Calculated properties

r²SCAN shifted to the HSE06 gap predicts that zinc selenite (space group P2₁/c) has a static index of refraction (electronic only) of 1.83, a clamped-ion dielectric permittivity ε(∞) of 3.35, a 589 nm refractive index of 1.86, a birefringence Δn at long wavelengths of 0.124, an optical anisotropy Δn (589 nm) of 0.134 and an Abbe number Vd of 37.
r²SCAN gives SrMgZnSn₂ (space group P4/nmm) a mean interband ε″ (800–2500 nm) of 10.
r²SCAN predicts that YAl3O6 (space group C2/c) has a modulus of elasticity in shear of 90.0 GPa, a modulus of elasticity in tension of 230 GPa, a negative ratio of transverse to axial strain of 0.28, a calculated density of 4.14 g/cm³, an incompressibility K of 170 GPa and a Ranganathan–Ostoja-Starzewski anisotropy index of 0.28.
HSE06 gives C12H12Br2CdN2O2 (space group P-1) a clamped-ion dielectric permittivity ε(∞) of 3.24, a refractive index of 1.80, a double refraction of 0.316, a reflectance in the transparent region below the gap of 0.082 and an electronic dipole polarizability of 32.0 Å³ per formula unit.
r²SCAN gives Y5ScAs6 (space group C2/m) a worst-axis resistivity scaling figure of merit ρ0 × λ of 91.7 ×10⁻¹⁶ Ω m².
r²SCAN+rVV10 with HSE06 band edges predicts that Pnma YF3(010) on Fm-3m GeTe(100) has a valence band offset of YF₃ with respect to GeTe of -6.72 eV and a conduction band offset of YF₃ with respect to GeTe of 3.32 eV.
r²SCAN shifted to the HSE06 gap gives PbZrV₂O₈ (space group P3̄m1) a static index of refraction (electronic only) of 2.04, a clamped-ion dielectric permittivity ε(∞) of 4.16, a 589 nm refractive index of 2.10, a birefringence Δn at long wavelengths of 0.096, an optical anisotropy Δn (589 nm) of 0.094 and an Abbe number Vd of 24.
r²SCAN predicts that CrFe (space group Cmme) has a 44 component of the elastic stiffness tensor in Voigt notation of 98.6 GPa, a 55 component of the elastic stiffness tensor in Voigt notation of 104 GPa and a 66 component of the elastic stiffness tensor in Voigt notation of 115 GPa.